Computed values

Within r²SCAN, Ga6 Ir1 Y1 in P4/mmm is found to have a ρλ figure of merit along the worst transport axis of 17.8 ×10⁻¹⁶ Ω m².

Within r²SCAN, K2SnF4 in Fdd2 is found to have a convex hull distance ΔE<sub>hull</sub> of 58 meV per atom, a cohesive energy (E<sub>coh</sub>) of 3.93 eV per atom, a calculated density of 3.17 g cm⁻³ and an E<sub>form</sub> (SOC) of -2.711 eV per atom.

Ag1 La1 Si3 Sr1 in Fmmm was studied in r²SCAN, where its avg. Bader charge (Sr) equals 1.38 e, its avg. Bader charge (La) equals 1.47 e, its avg. Bader charge (Ag) equals -0.73 e and its avg. Bader charge (Si) equals -0.70 e.

C2 Sb1 Zr3 in P6<sub>3</sub>/mmc was studied in r²SCAN, where its avg. Bader vol. (Zr) equals 13.1 Å3, its avg. Bader vol. (C) equals 15.1 Å3 and its avg. Bader vol. (Sb) equals 28.5 Å3.

Mg1 S2 in Pa-3 was studied in r²SCAN, where its convex hull distance ΔE<sub>hull</sub> equals 5 meV per atom, its cohesive energy (E<sub>coh</sub>) equals 3.65 eV per atom and its calculated density equals 2.58 g cm⁻³.

Within r²SCAN, In3 La4 Sn1 in I4/mmm is found to have a Fermi-level DOS including spin-orbit effects of 0.46 per eV per atom.

Within r2SCAN+rVV10 shifted to the HSE06 gap, Cd2 Hg2 Te5 Zn1 in I-4m2 is found to have a refractive index extrapolated to infinite wavelength of 3.02, a clamped-ion dielectric permittivity ε(∞) of 9.12, a refractive index at 589 nm of 3.29, a long-wavelength Δn of 0.020, a birefringence value (Δn) at λ = 589 nm of 0.087 and a threshold energy for direct absorption of 1 per micrometer of 0.93 eV.

Within r2SCAN+rVV10, C<sub>12</sub>H<sub>5</sub>N<sub>5</sub>O<sub>2</sub>S<sub>6</sub> in P-1 is found to have a number of 2p electrons per carbon atom in filled states of 2.5, an occupied C 2p band center relative to the valence band maximum of -6.38 eV, a number of 1s electrons per hydrogen atom in filled states of 0.6, an occupied H 1s band center relative to the valence band maximum of -7.77 eV, a number of 2p electrons per oxygen atom in filled states of 4.4 and an occupied O 2p band center relative to the valence band maximum of -4.87 eV.

Within r2SCAN+rVV10, Rb3TlTe2 in Ibam is found to have a formation energy per atom of -1.0 eV per atom.

RuPSe in P21/c was studied in HSE06 with spin–orbit coupling, where its intrinsic S(600 K) along the σ<sub>max</sub> axis equals 304 uV/K, its intrinsic S(900 K) along the σ<sub>max</sub> axis equals 188 uV/K, its intrinsic S at T = 600 K along the principal axis with the second-largest σ equals -128 uV/K, its intrinsic S at T = 900 K along the principal axis with the second-largest σ equals -36 uV/K, its Seebeck coeff. (intrinsic, 3rd most conductive direction, 600 K) equals 396 uV/K and its Seebeck coeff. (intrinsic, 3rd most conductive direction, 900 K) equals 282 uV/K.

F6 Pb1 Rb1 Sc1 in Imma was studied in r²SCAN, where its electron DOS effective mass equals 0.90 m0, its N<sub>C</sub> (300 K) equals 2.1e+19 cm⁻³, its energy separation to the next conduction band equals 0.78 eV, its hole effective mass m<sub>p</sub>* equals 2.5 m0, its hole density-of-states effective mass equals 4.8 m0 and its valence band effective density of states N<sub>v</sub> at room temperature equals 2.7e+20 cm⁻³.

Ge1 Pt2 in P6<sub>3</sub>/mmc (at the lattice parameters of Ni<sub>2</sub>Ge) was studied in r²SCAN, where its electronic DOS in a window of about ±0.2 eV centered on the Fermi energy equals 0.345 states/eV per atom.